{"formula": "tetragonal Bi1 Te3 Th4", "sg": "P4/mmm", "xc": "r2SCAN+rVV10", "energy above hull [meV/atom]": 9, "cohesive energy [eV/atom]": 5.57, "states at Fermi level [per eV per atom]": 0.53, "unenhanced Sommerfeld coefficient [mJ/(mol K²)]": 10.00, "density [g/cm³]": 10.94, "formation energy with spin-orbit coupling [eV/atom]": -1.123}
{"formula": "monoclinic K2 Mg1 Se6 U2", "sg": "C2/m", "xc": "r2SCAN+rVV10", "energy above hull [meV/atom]": 21, "cohesive energy [eV/atom]": 4.44, "states at Fermi level [per eV per atom]": 0.24, "unenhanced Sommerfeld coefficient [mJ/(mol K²)]": 6.2, "density [g/cm³]": 5.22, "formation energy with spin-orbit coupling [eV/atom]": -1.544}